Simulation summary

Within SevenNet-l3i5 (machine-learned potential), BiPd6Sr (space group Cmmm, #65) is found to have a conventional cell volume of 879.1 Å³ and a number of atoms in the cell of 48.

Within PBEsol, LaGe2 (lanthanum digermanide) (space group I4/mmm, #139) is found to have a conventional cell volume of 153.9 Å³, a number of atoms in the cell of 6 and a volume per atom of 25.65 Å³.

GaKTe2 (space group C2/m, #12) was studied in PET-MAD-S 1.6 (machine-learned potential), where its conventional cell volume (Z = 2) equals 249.0 Å³ and its volume per atom equals 31.12 Å³.

Within r2SCAN+rVV10, Fe7W6 mu phase is found to have a conventional cell volume (hexagonal axes, 39 atoms) of 510.9 Å³.

Cs2MgGe3Se8 (space group P212121) was studied in MS2, where its conventional cell volume equals 1846 Å³ and its number of atoms in the cell equals 56.

CdHgSe2Te4Zn4 (space group P2, #3) was studied in PBEsol, where its conventional cell volume equals 301.4 Å³ and its number of atoms in the cell equals 12.

Within r2SCAN+rVV10, C6Cs2CuFeN6 (space group Fm-3m, #225) is found to have a conventional cell volume of 1072 Å³, a number of formula units Z of 4 and a volume per atom of 16.75 Å³.

C8Nb7V (space group Fm-3m, #225) was studied in r2SCAN, where its conventional cell volume equals 706.6 Å³ and its number of atoms in the cell equals 64.

CrHf2Ir (space group P4/mmm, #123) was studied in AM05, where its conventional cell volume (Z = 1) equals 65.27 Å³.

Within PET-OMAD-S (machine-learned potential), BaSn3 (space group P63/mmc) is found to have a conventional cell volume of 245.1 Å³, a number of formula units Z of 2 and a volume per atom of 30.64 Å³.

AlGaIn2N4 (space group Amm2, #38) was studied in PBEsol, where its conventional cell volume equals 208.7 Å³ and its number of formula units Z equals 2.

CsNaS4Sb2 (space group P2/c, #13) was studied in r2SCAN+rVV10, where its conventional cell volume equals 468.5 Å³ and its number of formula units Z equals 2.

BiScSe2Te (space group R3m, #160) was studied in LDA, where its conventional cell volume (hexagonal axes, 15 atoms) equals 401.3 Å³ and its volume per atom equals 26.76 Å³.

Within BLYP, WC (tungsten monocarbide) (space group Fm-3m, #225) is found to have a conventional cell volume (8 atoms) of 87.93 Å³.

Cd3S4SeZn2 (space group R3m, #160) was studied in revPBE+D3(BJ), where its conventional cell volume (hexagonal axes) equals 695.1 Å³ and its number of formula units Z equals 3.

SrWSe4 (space group I41/a) was studied in PBE, where its conventional cell volume equals 742.4 Å³ and its number of formula units Z equals 4.

Ge2Sc2Se5 (space group P-3m1, #164) was studied in rev-vdW-DF2, where its conventional cell volume equals 211.3 Å³ and its number of formula units Z equals 1.

Within PET-MAD-S 1.6 (machine-learned potential), hafnium lead carbide MAX phase is found to have a conventional cell volume (8 atoms) of 143.0 Å³.

CaO4Pd3 (space group Pm-3n, #223) was studied in r2SCAN, where its conventional cell volume (Z = 2) equals 191.2 Å³ and its volume per atom equals 11.95 Å³.

Within PET-OMAD-S (machine-learned potential), NaBiS2 (sodium bismuth disulfide) (space group C2/m, #12) is found to have a conventional cell volume of 187.9 Å³, a number of formula units Z of 2 and a volume per atom of 23.49 Å³.

Within r2SCAN+U, As2CoO4 (space group P21, #4) is found to have a conventional cell volume of 207.5 Å³ and a number of formula units Z of 2.

Within LAK, rock-salt TiC (space group Fm-3m) is found to have a conventional cell volume of 83.06 Å³ and a number of atoms in the cell of 8.

Within SevenNet-0 (machine-learned potential), Zn3CdO2S2 (space group C2) is found to have a conventional cell volume (16 atoms) of 272.5 Å³.

SnGeTa2O6 (space group C2) was studied in MACE-MPA-0 (machine-learned potential), where its conventional cell volume equals 342.2 Å³ and its number of formula units Z equals 2.

Ba3Nb32VO56 (space group Pm) was studied in r2SCAN, where its conventional cell volume (92 atoms) equals 1154 Å³.

In3AsSe2S (space group R3m) was studied in r2SCAN+rVV10, where its conventional cell volume (hexagonal axes) equals 560.9 Å³ and its number of formula units Z equals 3.

Within PBEsol, CsF6ScZn (space group P312, #149) is found to have a conventional cell volume of 165.8 Å³ and a number of atoms in the cell of 9.

Within r2SCAN+rVV10, La2PdSe4 (space group P4/mmm, #123) is found to have a conventional cell volume (7 atoms) of 186.8 Å³ and a volume per atom of 26.68 Å³.

CaSiN2 (space group Pbca) was studied in PBE, where its conventional cell volume (Z = 16) equals 788.5 Å³.

Mo2Ni8Rh (space group C2/m, #12) was studied in r2SCAN, where its conventional cell volume (Z = 2) equals 255.1 Å³ and its volume per atom equals 11.60 Å³.

Hf3Si2 (space group P63/mmc, #194) was studied in PBE, where its conventional cell volume (Z = 2) equals 216.8 Å³.

Within CHGNet 0.3.0 (machine-learned potential), MnNaO4Rb2 (space group P21/m, #11) is found to have a conventional cell volume (16 atoms) of 293.6 Å³.